Simulation summary

Task: estimate the r2SCAN result for the (100) Y$_{2}$RuPt surface [#123] (terminated by half a layer of RuPt, with 2 Y beneath).
Answer: tensile surface stress τ averaged over in-plane directions 0.6 N/m

Task: estimate the r2SCAN result for VNi$_{4}$Pt [#216].
Answer: V spin moment magnitude (with SOC) 0.46 μB, Ni spin moment magnitude (with SOC) 0.40 μB and total m$_{s}$ (with SOC) 1.04 μB per formula unit

Task: estimate the r2SCAN+rVV10 result for PbHgO [#129].
Answer: plasma energy 0.75 eV, Fermi-surface rms average of v$_{F}$ 3.05 ×10⁵ m/s, product of resistivity and mean free path 338 ×10⁻¹⁶ Ω m², minimum plasma energy ħω_p 0.51 eV, maximum Drude plasma frequency 0.84 eV and resistivity × MFP along the best axis 304 ×10⁻¹⁶ Ω m²

Task: estimate the HSE06 with spin–orbit coupling result for BiMgO$_{3}$ [#62].
Answer: intrinsic c-axis conductivity normalised by the relaxation time τ at room temperature 3.6 ×10¹⁸ per Ω m s, intrinsic c-axis conductivity normalised by the relaxation time τ at 600 K 6.8 ×10¹⁸ per Ω m s and intrinsic c-axis conductivity normalised by the relaxation time τ at 900 K 11 ×10¹⁸ per Ω m s

Q: What does r2SCAN give for SrIr2Sn2 [I4/mmm]?
A: The plasma energy is 4.86 eV, the Fermi-surface rms average of v$_{F}$ is 5.77 ×10⁵ m/s, the product of resistivity and mean free path is 13.0 ×10⁻¹⁶ Ω m², the minimum plasma energy ħω_p is 4.66 eV, the maximum Drude plasma frequency is 5.25 eV and the resistivity × MFP along the best axis is 12.0 ×10⁻¹⁶ Ω m².

Q: What does r2SCAN give for Y$_{2}$VPt$_{3}$Si$_{4}$ [#115]?
A: The single-crystal elastic constant C11 is 233 GPa, the single-crystal elastic constant C12 is 96.1 GPa, the single-crystal elastic constant C13 is 125 GPa, the single-crystal elastic constant C33 is 233 GPa, the single-crystal elastic constant C44 is 74.2 GPa and the single-crystal elastic constant C66 is 62.8 GPa.

Q: What does r2SCAN+rVV10 give for BeP$_{2}$ [#141]?
A: The magnetic moment is 0.00 Bohr magnetons per atom.

Task: estimate the r2SCAN with HSE06 band edges result for substitutional Hf on the Sc site in Sc$_{2}$S$_{3}$ [#12] (4g (0, 0.33, 0), in the defect's most favourable growth limit).
Answer: E$_{form}$ at the VBM (q = +1) -1.87 eV and E$_{form}$ at the VBM (q = 0) 0.03 eV

Task: estimate the r2SCAN+rVV10 result for AgGaTe$_{2}$ [#14].
Answer: average Bader charge of Ag 0.17 e, average Bader charge of Ga 0.70 e and average Bader charge of Te -0.43 e

Task: estimate the MACE-MPA-0 (machine-learned potential) result for the (010) CsAu$_{2}$P surface [#63] (14.4-Å-thick slab).
Answer: surface energy 0.16 J/m^2

Q: What does r2SCAN+U give for LiPuCl$_{5}$ [#15]?
A: The opposite-spin valence band edge below the VBM is 0.35 eV and the E$_{CBM}$(opposite spin) − E$_{CBM}$ is 1.09 eV.

Q: What does r2SCAN with HSE06 band edges give for substitutional Al on the Si site in ordered MgSn$_{0.5}$Si$_{0.5}$P$_{2}$ [#82] (under the most favorable growth conditions for the defect) (remark: further charges may be stable)?
A: The E$_{form}$ at the VBM (q = 0) is 1.35 eV and the E$_{form}$ at the VBM (q = -1) is 1.73 eV.

Task: estimate the r2SCAN with HSE06 band edges result for substitutional F on the S site in RbLiHfS$_{3}$ [#63] (4c position, (x, y, z) = (0, 0.95, 0.25), growth chemical potentials minimizing the defect's E$_{form}$) (remark: further charges may be stable).
Answer: E$_{form}$ at the VBM (q = +1) -1.44 eV and E$_{form}$ at the VBM (q = 0) 1.06 eV

Q: What does HSE06 give for TlAgPuS$_{3}$ [#63]?
A: The calculated lowest direct bandgap is 1.24 eV.

Task: estimate the r2SCAN+U result for TlNp$_{2}$Br$_{8}$ [#2].
Answer: spin polarization P of the electric current 100 %

Q: What does r2SCAN give for ZnTiN$_{2}$ [#122] (absolute temperature 600 K)?
A: The phonon thermal conductivity along the a axis is 12 W/(m·K), the κ$_{L}$ along b is 12 W/(m·K) and the c-axis lattice thermal conductivity is 14 W/(m·K).

Task: estimate the r2SCAN result for SrPd$_{3}$O$_{4}$ [#223].
Answer: principal component of the electric field gradient at the strontium site 0.00 ×10²¹ V/m², principal component of the electric field gradient at the oxygen site -14.4 ×10²¹ V/m², oxygen electric field gradient (EFG) asymmetry parameter 0.00, magnitude of C$_{Q}$(O) 8.94 MHz and highest-frequency O NQR line 2.68 MHz

Q: What does r2SCAN give for NiCu5Au6 [Immm]?
A: The ε″ (interband, 0.5 eV) is 50, the ε″ (interband, 0.75 eV) is 22, the ε″ (interband, 1 eV) is 24, the ε″ (interband, 1.25 eV) is 22, the ε″ (interband, 1.5 eV) is 15 and the ε″ (interband, 2 eV) is 11.

Q: What does HSE06 give for Ca$_{2}$SeBr$_{2}$ [#164]?
A: The calculated bandgap energy is 4.24 eV.

Q: What does HSE06 give for an oxygen–lanthanum divacancy in A-type La$_{2}$O$_{3}$ (remark: v_La–v_O(-5) may not be converged)?
A: The metastable (-4/-5) defect level above the top of the valence band is 5.27 eV and the metastable (-4/-5) defect level below the bottom of the conduction band is 0.04 eV.

Task: estimate the r2SCAN+D4 result for 2H-MoSe2 [P63/mmc].
Answer: calculated density 6.68 g/cm³ and E$_{compound}$ − E$_{competing}$ phases -235 meV/atom
In the lab, MoSe2 (P63/mmc) shows a density of 6.9 g/cm³.

Q: What does r2SCAN+rVV10 give for AgOsOCl$_{4}$ [#2]?
A: The Ag 4d PDOS at E$_{F}$ (states/eV/Ag atom) is 0.44, the Os 5d PDOS at E$_{F}$ (states/eV/Os atom) is 1.40, the O 2p PDOS at E$_{F}$ (states/eV/O atom) is 0.22 and the Cl 3p PDOS at E$_{F}$ (states/eV/Cl atom) is 0.34.

Task: estimate the r2SCAN+rVV10 result for La$_{8}$As$_{3}$SeS$_{4}$ [#166].
Answer: principal component of the electric field gradient at the arsenic site -0.93 ×10²¹ V/m², arsenic electric field gradient (EFG) asymmetry parameter 0.46, magnitude of C$_{Q}$(As) 7.00 MHz, highest-frequency As NQR line 3.63 MHz, principal component of the electric field gradient at the selenium site 1.54 ×10²¹ V/m² and selenium electric field gradient (EFG) asymmetry parameter 0.00

Q: What does PBEsol give for ordered Mg$_{0.25}$Cd$_{0.5}$Zn$_{0.25}$Se [#1]?
A: The calculated min. direct gap is 1.073 eV.

Task: estimate the r2SCAN+rVV10 result for TiSi$_{2}$(111) (C54 type) covered by Zn(0001).
Answer: work of separation 1.37 J/m^2, W$_{ad}$ (capped at 2γ_metal) 1.15 J/m^2, Young–Dupré contact angle 0 degrees and vertical distance across the interface 1.69 angstrom

Task: estimate the r2SCAN+rVV10 result for Zn$_{5}$B$_{12}$Sb$_{11}$ [#1] (treated as non-magnetic).
Answer: atomic volume 18.2 Å3/atom

Q: What does r2SCAN give for ZnGa$_{2}$Se$_{3}$S [#1]?
A: The RI for light linearly polarised in the direction θ = 74° (from z), φ = −74° (from x) is 2.520, the RI for light linearly polarised in the direction θ = 89° (from z), φ = 16° (from x) is 2.528 and the RI for light linearly polarised in the direction θ = 16° (from z), φ = 108° (from x) is 2.557.

Q: What does r2SCAN+rVV10 give for Tl$_{2}$PaU$_{2}$Se$_{6}$ [#12]?
A: The average Bader charge of Tl is 0.58 e, the average Bader charge of Pa is 2.03 e, the average Bader charge of U is 1.84 e and the average Bader charge of Se is -1.14 e.

Task: estimate the HSE06 result for RbClO$_{3}$ [#160].
Answer: calculated lowest direct bandgap 6.88 eV and calculated E$_{g}$ (with SOC) 6.87 eV

Q: What does r2SCAN give for V$_{7}$Ni [#139]?
A: The plasma energy is 3.74 eV, the Fermi-surface rms average of v$_{F}$ is 2.92 ×10⁵ m/s, the product of resistivity and mean free path is 11.3 ×10⁻¹⁶ Ω m², the minimum plasma energy ħω_p is 3.21 eV, the maximum Drude plasma frequency is 3.98 eV and the resistivity × MFP along the best axis is 9.99 ×10⁻¹⁶ Ω m².

Q: What does HSE06 give for Ca2Au2SbP [P3m1]?
A: The calculated bandgap energy is 0.00 eV.

Q: What does HSE06 give for Li$_{6}$Nb$_{2}$O$_{7}$ [#2]?
A: The calculated bandgap energy is 1.29 eV.